DFT results

According to rev-vdW-DF2, BaPdGaSi₂ (space group I4mm, No. 107) has a cell volume per atom of 21 Å3/atom.